Calculated properties

Measurements on CrB (orthorhombic, Cmcm) find a formation enthalpy of -75.4 kJ/mol. r2SCAN predicts that CrB in Pnma has a formation energy per atom of -0.40 eV/atom.